Simulation summary

crystal  symmetry  method  remark  magnetic moment [μB/formula unit]
Ir₄Fe₃  #139  r2SCAN  -  8.62
NiPrGe₂  #63  optPBE-vdW  other calculations of this phase find no net moment  2.15
VNb2TaO8  Cmmm  PBE  another spin order may be lower  3.32
RuCoBa₂O₆  #139  r²SCAN+U  -  0.00
Y2CoNi4Si3  P-4m2  TASK  another spin order may be lower  2.57
PuZn₂Cs₂Te₄  #12  r²SCAN+rVV10  -  5.61
Ru₂SnPb₃O₉  #123  vdW-DF-cx  another spin order may be lower  3.61
Zn₂Pt₂K  #164  r2SCAN  -  0.00
NbRbS₂  #160  r2SCAN  -  0.00
AgCr2BiBr8  I422  r2SCAN  not the ground state  8.00
InMg₄Ca₅  #166  r2SCAN  -  0.00
Co6InO8  Fm-3m  PBEsol  another spin order may be lower  7.00
MnCoLi₃O₅  #12  r²SCAN+U  the magnetic order is undecided  0.00
Au2FeCoF12  P-1  r²SCAN+rVV10  another spin order may be lower  9.00
InMg₂N  #194  r2SCAN  -  0.00
Co₂ZnSe₄  #164  r2SCAN  -  0.00
Sn₂ZrHf₃C₂  #156  r2SCAN  -  0.00
Li3AcI6  C2  r²SCAN+rVV10  -  0.00
BaZnPb  P63/mmc  r2SCAN  -  0.00
Ti4Mo  I4/m  r2SCAN  the magnetic order is undecided  0.00
Ga₂Co₂Ge  #164  r2SCAN  -  0.00
ZrMn6GaGe5  P-6m2  HSE06  other calculations of this phase find no net moment  22.60
RhNiLaSi₂  #119  r2SCAN  -  0.92
ZrCoH₃ (zirconium cobalt hydride)  #63  optB86b-vdW  other calculations of this phase find no net moment  0.59
NiAs-type nickel bismuthide  -  r²SCAN+rVV10  -  0.00
Cu₈Si  #63  r2SCAN  -  0.00
modified-fluorite ruthenium dioxide  -  revPBE  -  0.00
InNaFr₂Cl₆  #225  HSEsol  -  0.00
Rb2InGe4As7  Cm  r2SCAN  -  0.00
Co8Ni2Pt  C2/m  HSE06  doubtful: the cells may be in different spin or electronic states, so their differences needn't come from the stated change; another spin order may be lower  17.79
RhAsTe  P213  r2SCAN  -  0.00
Cd₈Hg₃CaS₁₂  #1  HSEsol  -  0.00